Q: What does PBEsol+DMFT give for the (001) surface of Mo-Co compound MoCo8 (space group I4/mmm, No. 139) (3.5 Å slab)?
A: The γel is 194.49 mJ/(mol K²).

Task: estimate the PBEsol+DMFT result for SrNiCu2 (space group R-3m).
Answer: γel 5.812 mJ/(mol K²)